Computed values

r2SCAN shifted to the HSE06 gap + SOC predicts that CsBiSeS in R3m has an ordinary-ray index of refraction at a wavelength of 589 nm of 3.96 and a n (E ∥ c, λ = 589 nm) of 3.22.
DFT (r2SCAN) gives Nb6MoCo in I4/mmm a modulus of the cobalt nuclear quadrupole coupling e²Qq/h of 8.23 MHz and a highest zero-field quadrupole resonance frequency of the Co nuclei of 1.76 MHz.